Calculated properties

According to r²SCAN+rVV10, Fd-3m PrPt2(111) covered by I4/mmm In(101) has an interfacial work of separation of 2.26 J/m2, a closest atomic contact across the interface of 2.78 angstrom and a contact potential difference of -0.0640 eV.

According to r²SCAN+rVV10, P-3m1 HfS2(0001) covered by Pnma Sr2Ge(001) has an interfacial work of separation of 0.984 J/m2, a closest atomic contact across the interface of 2.87 angstrom and an interface dipole Δ of -2.65 eV.

According to r²SCAN+rVV10, I4/mmm Bi2O2Se(112) covered by P21/c Ba3P14(011) has an interfacial work of separation of 0.438 J/m2, a closest atomic contact across the interface of 2.64 angstrom and an interface dipole Δ of 0.0863 eV.

At the r²SCAN+rVV10 level, Pm-3m BaNbO3(100) covered by Pm-3m BaMoO3(100) shows an interfacial work of separation of 3.32 J/m2, a closest atomic contact across the interface of 2.06 angstrom and a contact potential difference of 0.831 eV.

At the r²SCAN+rVV10 level, C2/c Pd5B2(11-1) on P4mm BaTiO3(100) (remark: this method failed a lab check: work of separation) shows an interfacial work of separation of 1.20 J/m2.

According to r²SCAN+rVV10, Pnma SrTa2O6(100) on F-43m GaP(110) has an interfacial work of separation of 1.05 J/m2, a closest atomic contact across the interface of 2.03 angstrom and an interface dipole Δ of -2.18 eV.

According to r²SCAN+rVV10, Pnma Sb2Se3(100) covered by I41/a BaMoO4(001) has an interfacial work of separation of 0.27 J/m2, a closest atomic contact across the interface of 2.88 angstrom and an interface dipole Δ of 0.01 eV.

At the r²SCAN+rVV10 level, C2/m TiO(001) covered by R-3m PtTe(0001) shows an interfacial work of separation of 1.47 J/m2, a closest atomic contact across the interface of 2.73 angstrom and a contact potential difference of 1.80 eV.